Simulation summary

GeSi (C2/m)
functional: r2SCAN
me*: 0.34 m₀

SrB2SiS6 (P1, triclinic)
functional: PBEsol
remark: doubtful
me*: 0.43 m₀